Calculated properties

- YbCuP (I4₁md): r2SCAN meta-GGA unit cell volume 211.4 Å³, number of atoms in the cell 12
- InGa₂Al₃Sb₆ (P3m1): PET-OMat-S (machine-learned potential) unit cell volume 374.4 Å³, number of formula units Z 1, volume per atom 31.20 Å³
- MgZnO2 (Pmn21): rigid-ion Morse (force field) volume of the unit cell 94.75 Å³, number of formula units Z 2
- Dy₂Ni₃Si₅ (Ibam): r2SCAN meta-GGA volume of the conventional unit cell (40 atoms) 591.6 Å³, volume per atom 14.79 Å³
- MgLaNO (Pca21): SevenNet-0 (machine-learned potential) cell volume 254.9 Å³, number of atoms in the cell 16, volume per atom 15.93 Å³
- Ac4AsS3 (R-3m): r2SCAN meta-GGA unit-cell volume (hexagonal axes, Z = 3) 710.9 Å³
- Nb2TiVO8 (Imm2): PET-OMat-S (machine-learned potential) volume of the conventional unit cell 282.1 Å³, number of atoms in the cell 24, volume per atom 11.76 Å³
- Nd₂TiO₂Se₃ (Cmcm): r2SCAN meta-GGA volume of the conventional unit cell (32 atoms) 680.6 Å³
- high-pressure orthorhombic iron tetraphosphide: r2SCAN meta-GGA unit cell volume (Z = 4) 281.6 Å³, volume per atom 14.08 Å³
- Gd₂NbPt₅Se (P4/nmm): r2SCAN meta-GGA volume of the unit cell (18 atoms) 344.5 Å³, volume per atom 19.14 Å³
- NaSbF6 (Fm-3m): GGA-PBEsol volume of the unit cell (32 atoms) 598.5 Å³
- AcBi₂ (Cmcm): r2SCAN+rVV10 unit-cell volume 413.2 Å³, number of atoms in the cell 12